BaLaGaO4 (P212121), at 300 K | r2SCAN meta-GGA | κ_ph 2.0 W/mK | isotopically pure lattice thermal conductivity 2.0 W/mK | lattice thermal conductivity at a grain size of 100 nm 1.6 W/mK | lattice heat diffusivity 0.91 mm²/s | constant-volume heat capacity 2.25 MJ/(m³ K) | anharmonic phonon line width in % of frequency (heat-capacity-weighted average) 3.1
Ca₂Pd₃O₈ (C2/m), at T = 300 K | r2SCAN meta-GGA | lattice thermal conductivity along the a axis 12 W/mK | b-axis lattice thermal conductivity 22 W/mK | LTC along the c-axis 21 W/mK
monoclinic silicon arsenide (C2/m), at T = 600 K | r2SCAN+rVV10 | lattice thermal conductivity along the a axis 3.3 W/mK | b-axis lattice thermal conductivity 24 W/mK | LTC along the c-axis 4.7 W/mK
Ca₄SbNTe (Cmcm), at T = 300 K | r2SCAN+rVV10 | κ_ph 4.1 W/mK | isotopically pure lattice thermal conductivity 4.1 W/mK | lattice thermal conductivity at a grain size of 100 nm 2.6 W/mK | lattice heat diffusivity 2.8 mm²/s | constant-volume heat capacity 1.48 MJ/(m³ K) | anharmonic phonon line width in % of frequency (heat-capacity-weighted average) 1.9
scheelite-type silver pertechnetate, at T = 300 K | r2SCAN meta-GGA | lattice thermal conductivity along the a axis 0.97 W/mK | b-axis lattice thermal conductivity 0.97 W/mK | LTC along the c-axis 0.85 W/mK
CsCrCl3 (C2/c), at 300 K | r2SCAN+U+rVV10 | κ_ph 0.80 W/mK | isotopically pure lattice thermal conductivity 0.81 W/mK | lattice thermal conductivity at a grain size of 100 nm 0.71 W/mK | lattice heat diffusivity 0.56 mm²/s | constant-volume heat capacity 1.44 MJ/(m³ K) | anharmonic phonon line width in % of frequency (heat-capacity-weighted average) 5.6
ordered Hg₀.₅Zn₀.₅Te (Pmn2₁), at T = 300 K | r2SCAN+rVV10 | κ_ph 1.0 W/mK | isotopically pure lattice thermal conductivity 1.0 W/mK | lattice thermal conductivity at a grain size of 100 nm 0.84 W/mK | lattice heat diffusivity 0.79 mm²/s | constant-volume heat capacity 1.29 MJ/(m³ K) | anharmonic phonon line width in % of frequency (heat-capacity-weighted average) 4.3
Tl₂Mn₂O₇ (Fd3̄m), at T = 600 K | r2SCAN+U | κ_ph 2.0 W/mK | isotopically pure lattice thermal conductivity 2.0 W/mK | lattice thermal conductivity at a grain size of 100 nm 1.8 W/mK | lattice heat diffusivity 0.57 mm²/s | constant-volume heat capacity 3.47 MJ/(m³ K) | anharmonic phonon line width in % of frequency (heat-capacity-weighted average) 7.0
orthorhombic Gd₂TiO₅, at T = 300 K | r2SCAN meta-GGA | κ_ph 2.2 W/mK | isotopically pure lattice thermal conductivity 2.3 W/mK | lattice thermal conductivity at a grain size of 100 nm 1.8 W/mK | lattice heat diffusivity 0.91 mm²/s | constant-volume heat capacity 2.46 MJ/(m³ K) | anharmonic phonon line width in % of frequency (heat-capacity-weighted average) 4.6
Fe2TeO6 (P42/mnm), at 600 K | r2SCAN+U | κ_ph 8.5 W/mK | isotopically pure lattice thermal conductivity 8.5 W/mK | lattice thermal conductivity at a grain size of 100 nm 6.1 W/mK | lattice heat diffusivity 2.4 mm²/s | constant-volume heat capacity 3.51 MJ/(m³ K) | anharmonic phonon line width in % of frequency (heat-capacity-weighted average) 2.9
SrAl4Sb2O12 (I4/m), at 300 K | r2SCAN meta-GGA | lattice thermal conductivity along the a axis 4.8 W/mK | b-axis lattice thermal conductivity 4.8 W/mK | LTC along the c-axis 6.2 W/mK
cadmium pyroborate (Cd₂B₂O₅) (P1̄), at T = 300 K | r2SCAN meta-GGA | κ_ph 2.4 W/mK | isotopically pure lattice thermal conductivity 2.5 W/mK | lattice thermal conductivity at a grain size of 100 nm 1.9 W/mK | lattice heat diffusivity 1.0 mm²/s | constant-volume heat capacity 2.33 MJ/(m³ K) | anharmonic phonon line width in % of frequency (heat-capacity-weighted average) 4.2